First-principles data

Calculations on CdZnO2 (Pmn21) with DFT-r2SCAN yield a hydrostatic pressure coefficient of the energy gap of -1.6 meV/GPa, a theoretical band gap volume deformation potential of 0.19 eV, a theoretical a<sub>V</sub> (lowest direct gap) of 0.19 eV and a bulk modulus (K) of 122 GPa. Calculations on YNiGa2 (R-3m) with DFT-PBEsol yield a direction-averaged ρλ of 13.63 10⁻¹⁶ Ω m², an in-plane ρλ product of 10.78 10⁻¹⁶ Ω m², a c-axis resistivity scaling figure of merit (ρ<sub>0λ</sub>) of 28.93 10⁻¹⁶ Ω m², a Poisson's ratio (Voigt–Reuss–Hill average) of 0.276, a longitudinal wave speed c<sub>L</sub> in a polycrystal of 5.008 km s⁻¹ and a transverse sound velocity v<sub>t</sub> of the polycrystalline aggregate of 2.786 km s⁻¹. Calculations on Tb<sub>4</sub>HfAl<sub>15</sub> (No. 166) with DFT-r2SCAN yield an ω<sub>p</sub>,mid/ω<sub>p</sub>,max (principal values) of 1, a solar absorptance α<sub>s</sub> (flat surface) of 38 %, a visible light transmittance of a film 10 nm thick of 16 %, a plasmonic FOM (−Re ε/Im ε) at 532 nm of 0.00, an optical reflectance for 532 nm light of 58 % and a ΔR between polarizations at 532 nm of 3 points. Calculations on Ti<sub>7</sub>Mn<sub>8</sub>Sn<sub>5</sub> (No. 83) with DFT-r2SCAN yield a mean atomic volume of 17.2 Å³/atom. With DFT-PBEsol, we obtain for V<sub>3</sub>Nb<sub>3</sub>Ir<sub>2</sub> (No. 155) a heat of formation of -0.42 eV per atom. Calculations on the RbOs<sub>2</sub>O<sub>6</sub> β-pyrochlore(210) surface (outermost layer O, subsurface Os<sub>2</sub>O<sub>2</sub>) with DFT-r2SCAN yield an E<sub>vac</sub> − E<sub>F</sub> of 5.51 eV. Calculations on Na2Li2HfO4 (C2/m) with DFT-PBEsol yield a static dielectric constant κ of 10.2. Calculations on CuAl<sub>2</sub>AsSe<sub>2</sub> (No. 119) with DFT-r2SCAN yield a mean coefficient of linear thermal expansion at 100 K of 3.1 ×10⁻⁶ K⁻¹, a mean coefficient of linear thermal expansion at 200 K of 6.2 ×10⁻⁶ K⁻¹, a mean coefficient of linear thermal expansion at 300 K of 7.2 ×10⁻⁶ K⁻¹, a mean coefficient of linear thermal expansion at 400 K of 7.7 ×10⁻⁶ K⁻¹, a mean coefficient of linear thermal expansion at 500 K of 7.9 ×10⁻⁶ K⁻¹ and a mean coefficient of linear thermal expansion at 700 K of 8.1 ×10⁻⁶ K⁻¹.